Computed values

1. CoPSe [Pbca, No. 61], point defect Br_Se, under the most favorable growth conditions for the defect: r²SCAN with HSE06 band edges (remark: further charges may be stable) E_form at the VBM (q = +1) 1.02 eV, E_form at the VBM (q = 0) 2.45 eV
2. Bi₂Al₄O₉ (bismuth aluminum oxide) [Pbam, No. 55], point defect V_Bi, under the most favorable growth conditions for the defect: r²SCAN with HSE06 band edges E_form at the VBM (q = +3) 4.63 eV, E_form at the VBM (q = +1) 4.33 eV, E_form at the VBM (q = 0) 5.63 eV, E_form at the VBM (q = -1) 6.87 eV, E_form at the VBM (q = -2) 7.36 eV, E_form at the VBM (q = -3) 9.51 eV
3. Cu₂AgPS₄ [Pmn2₁, No. 31], point defect As_S, Wyckoff position 4b at (0.22, 0.66, 0.63), most favourable chemical potential limit for the defect: r²SCAN with HSE06 band edges E_form at the VBM (q = -1) 2.06 eV
4. Hg3CdS4 [Pmn21], N on S's site, site 2a at 0 0.83 0.13, in the growth that favours it most: r²SCAN+rVV10 with HSE06 band edges E_form at the VBM (q = +3) 2.89 eV, E_form at the VBM (q = +2) 3.32 eV, E_form at the VBM (q = -1) 4.51 eV
5. Sr2Al6O11 [Pnnm], Sr vacancy, site 4g at 0.04 0.15 0, in the growth that favours it most: r²SCAN with HSE06 band edges (remark: further charges may be stable) E_form at the VBM (q = -1) 4.94 eV, E_form at the VBM (q = -2) 6.67 eV
6. Na2Cu4S3 [C2/m], Mg on Cu's site, site 4i at 0.48 0 0.62, in the growth that favours it most: r²SCAN with HSE06 band edges (remark: further charges may be stable) E_form at the VBM (q = +1) 1.02 eV, E_form at the VBM (q = -1) 2.49 eV
7. AlZnAsSe [R3m, No. 160], point defect Si_Al, under the most favorable growth conditions for the defect: r²SCAN with HSE06 band edges (remark: further charges may be stable) E_form at the VBM (q = +1) -0.73 eV, E_form at the VBM (q = -1) 4.12 eV
8. MgZnO₂ (magnesium zinc oxide) [P3m1, No. 156], point defect Li_Zn, under the most favorable growth conditions for the defect: r²SCAN with HSE06 band edges (remark: further charges may be stable) E_form at the VBM (q = +1) 2.27 eV, E_form at the VBM (q = 0) 1.54 eV, E_form at the VBM (q = -1) 2.55 eV
9. PbFCl-type YSF, point defect Sᵢ, under the most favorable growth conditions for the defect: r²SCAN with HSE06 band edges (remark: further charges may be stable) E_form at the VBM (q = +4) 2.06 eV, E_form at the VBM (q = +3) 2.12 eV, E_form at the VBM (q = +2) 2.37 eV, E_form at the VBM (q = +1) 2.96 eV, E_form at the VBM (q = 0) 3.78 eV
10. CuMgInTe₃ (copper magnesium indium telluride) [Cm, No. 8], point defect Mg_Cu, under the most favorable growth conditions for the defect: r²SCAN+rVV10 with HSE06 band edges E_form at the VBM (q = +1) -0.42 eV, E_form at the VBM (q = 0) 0.98 eV, E_form at the VBM (q = -1) 2.61 eV
11. Ag₂HgI₄ (silver mercury iodide) [P4̄2m, No. 111], point defect Agᵢ, atomic chemical potentials pinned by the products of host decomposition: r²SCAN+rVV10 with HSE06 band edges E_form at the VBM (q = +1) -0.64 eV
12. LiC₂O₂ [C2/m, No. 12], point defect V_Li, under the most favorable growth conditions for the defect: r²SCAN with HSE06 band edges (remark: further charges may be stable) E_form at the VBM (q = -1) 2.49 eV
13. cuprite Cu₂O, point defect Mg_Cu, under the most favorable growth conditions for the defect: r²SCAN with HSE06 band edges (remark: further charges may be stable) E_form at the VBM (q = +1) 1.56 eV, E_form at the VBM (q = 0) 3.44 eV
14. ZnO (zinc oxide), point defect Pd_Zn, under the most favorable growth conditions for the defect: r²SCAN with HSE06 band edges E_form at the VBM (q = +1) 0.78 eV, E_form at the VBM (q = 0) 2.22 eV, E_form at the VBM (q = -1) 4.68 eV, E_form at the VBM (q = -2) 7.92 eV
15. Ba₂SrAs₄ (barium strontium arsenide) [Fdd2, No. 43], point defect Se_As, Wyckoff position 16b at (0.09, 0.33, 1.0), most favourable chemical potential limit for the defect: r²SCAN+rVV10 with HSE06 band edges E_form at the VBM (q = +1) 0.52 eV, E_form at the VBM (q = 0) 1.00 eV, E_form at the VBM (q = -1) 1.76 eV
16. Pb₂SO₄F₂ [C2/c, No. 15], point defect O_F, under the most favorable growth conditions for the defect: r²SCAN with HSE06 band edges E_form at the VBM (q = +1) 0.87 eV, E_form at the VBM (q = 0) 1.39 eV, E_form at the VBM (q = -1) 2.35 eV